Simulation summary

| Crystal | Space group | Functional | ⟨V$_{Bader}$⟩(Ag) [Å3] | ⟨V$_{Bader}$⟩(Ac) [Å3] | ⟨V$_{Bader}$⟩(O) [Å3] |
|---|---|---|---|---|---|
| Ac$_{2}$AgO$_{4}$ | I4/mmm | r2SCAN | 17.9 | 21.2 | 14.0 |